Simulation summary

crystal & space group & system & functional & E$_{vac}$ − E$_{CBM}$ [eV] \\
\hline
CsRbHOCl & Cm, monoclinic & (010) surface plane, 12.9-Å-thick slab & GGA-PBEsol & 1.38 \\
CsCuBr$_3$ & C222$_1$, orthorhombic & (011) surface plane, top layer a half layer of Br, then CuBr, from the bulk band edges & HSE & 5.23 \\
ordered In$_{1.75}$Ga$_{0.25}$O$_3$ & C2/c, monoclinic & (21-1) surface plane, top layer 3 O, then 2 O, from the bulk band edges & HSE & 4.86 \\
ferroelectric Sn$_2$P$_2$S$_6$ & - & (011) surface plane, top layer a half layer of Sn, then S, from the bulk band edges & HSE & 2.93 \\
GaRhO3 & R-3 & (10-14) surface, ending in O over 2 O, from the bulk band edges & r²SCAN & 4.66 \\
ordered CuIn$_{0.5}$Al$_{0.5}$Se$_{0.5}$S$_{1.5}$ & P1, triclinic & (010) surface plane, top layer Se, then In, from the bulk band edges & r²SCAN & 4.23 \\
MgBe$_2$Zn$_2$S$_5$ & R3m, rhombohedral & (11-20) surface plane, 3.7-Å-thick slab & r²SCAN & 2.90 \\
wurtzite-stannite CZGS(010) & - & Cu2S2-terminated, with ZnGeS2 beneath, from the bulk band edges & HSE & 3.88 \\